Calculated properties

CaCeS₂ in R3̄m | PBE | shear modulus: 42 GPa | elastic modulus: 104 GPa
hexagonal GdPdAl | r2SCAN | shear modulus: 35 GPa | elastic modulus: 93 GPa
PdPtF₆ in R3̄ | r2SCAN | shear modulus: 22 GPa | elastic modulus: 56 GPa
Sc₃ZnC₄ in Immm | r2SCAN | shear modulus: 117.4 GPa | elastic modulus: 283 GPa
BaP₂N₄ in P6₃22 | r2SCAN | shear modulus: 87 GPa | elastic modulus: 221 GPa
Sc₂Ni₂In in Cmmm | r2SCAN | shear modulus: 40 GPa | elastic modulus: 105 GPa
RhSbSe in P2₁3 | r2SCAN | shear modulus: 75 GPa | elastic modulus: 187 GPa
WMnP in Pnma | r2SCAN | shear modulus: 110.2 GPa | elastic modulus: 284 GPa
NiS2 in Pnnm | r2SCAN | shear modulus: 65 GPa | elastic modulus: 158 GPa
YZrAsSe in R3m | r2SCAN | shear modulus: 46 GPa | elastic modulus: 119 GPa
Ni₃Al₂ in R3̄m | r2SCAN | shear modulus: 62 GPa | elastic modulus: 168 GPa
BiFeO₃ in P31c | r2SCAN+U | shear modulus: 28.9 GPa | elastic modulus: 78 GPa
RbHClF in Cm | r2SCAN | shear modulus: 3.7 GPa | elastic modulus: 10.2 GPa
ScRuBe4 in P-6m2, no spin | r2SCAN | shear modulus: 59 GPa | elastic modulus: 152 GPa
ThGeF₈ in Cm | r2SCAN+rVV10 | shear modulus: 17.2 GPa | elastic modulus: 43.8 GPa
Hf3Ir3B2As in P-6 | r2SCAN | shear modulus: 103 GPa | elastic modulus: 269 GPa
TiPN₃ in C2/c | r2SCAN | shear modulus: 142 GPa | elastic modulus: 354 GPa
Na₂PbO₃ in C2/c | r2SCAN | shear modulus: 55.7 GPa | elastic modulus: 137 GPa
HfNF in Fdd2 | r2SCAN | shear modulus: 77 GPa | elastic modulus: 202 GPa
Hg2O in P21/c | r2SCAN+rVV10 | shear modulus: 13 GPa | elastic modulus: 34 GPa
Ta3Ru2IrB3 in Pmma | PBE | shear modulus: 140.4 GPa | elastic modulus: 363 GPa
Sc₂ClF₅ in Amm2 | r2SCAN+rVV10 | shear modulus: 17 GPa | elastic modulus: 42 GPa
LaAgAu in Imm2 | r2SCAN | shear modulus: 15 GPa | elastic modulus: 41 GPa
TiVB₄ in Pmmm, no spin | r2SCAN | shear modulus: 260 GPa | elastic modulus: 595 GPa